Ba3(PO4)2 in P2_1/c by DFT-r2SCAN -> elastic tensor component C11 54.2 GPa, elastic tensor component C12 33.7 GPa, elastic tensor component C13 27.9 GPa, elastic tensor component C22 71.1 GPa, elastic tensor component C23 27.6 GPa, elastic tensor component C33 23.6 GPa
BaOs2Si2 in Fddd, gap: HSE06, wavelength: 193, period: 100, width: 30, height: 150 by r²SCAN, with independent particles -> optical constant n of the film at a wavelength of 193 nm 2.09, thin-film extinction coefficient (k) at λ = 193 nm 1.91
K5IO6 in C2/m by DFT-r2SCAN -> computed direct band gap with SOC 2.51 eV
Mg2TiPt9 in P4/mmm by DFT-r2SCAN (remark: metallic, and in good metals electrons carry most of the heat) -> B/G 2.24, speed of sound (longitudinal) 4.56 km/s, transverse elastic wave velocity v_t 2.41 km/s, Debye-averaged speed of sound 2.70 km/s, Debye temperature θ_D 325 K, κ_ph,min 0.86 W/mK
SrVO3 in P4/mbm by r²SCAN+U -> m_n* parallel to the (001) plane 0.53 m_0
In3NSb2 in I-4m2 by DFT-HSE06 -> volume per atom 27.1 Å³/atom
langbeinite (K2Mg2(SO4)3) by DFT-r2SCAN -> closest S–O contact distance 1.47 angstrom, closest Mg–O contact distance 2.04 angstrom, closest K–O contact distance 2.84 angstrom
La3Ni2Si2 in Immm by DFT-r2SCAN -> plasma frequency 2.39 eV, RMS Fermi velocity 2.54 ×10⁵ m/s, interconnect figure of merit ρλ 23.5 ×10⁻¹⁶ Ω m², smallest intraband plasma frequency 1.64 eV, largest intraband plasma frequency 3.17 eV, resistivity × MFP along the best axis 13.8 ×10⁻¹⁶ Ω m²